| Crystal | Space group | Method | Absorption of a small sphere in water (400 to 700 nm) [μm²/μm³] | Absorption of a small sphere in water (700 to 1350 nm) [μm²/μm³] |
|---|---|---|---|---|
| RhIrPt | P3m1 | r2SCAN | 7.6 | 1.4 |
| Ti3SnC | Cmcm | r2SCAN | 14 | 5.7 |